Calculated properties

compound  symmetry  functional  result
La₄Ga₆O₁₅  Ima2, no. 46  DFT (r2SCAN)  volume of the unit cell 1357 Å³; number of formula units Z 4
Zn₃Mo₂N₄  P3m1, no. 156  DFT (r2SCAN)  volume of the unit cell (Z = 8) 789.8 Å³
rubidium indium diselenide  P4₁2₁2, no. 92  r2SCAN+rVV10  volume of the unit cell (Z = 4) 535.2 Å³; volume per atom 33.45 Å³
Mg₂AlTaO₆  R3, no. 146  MACE-MPA-0 (machine-learned potential)  volume of the unit cell (hexagonal axes) 311.9 Å³; number of atoms in the cell 30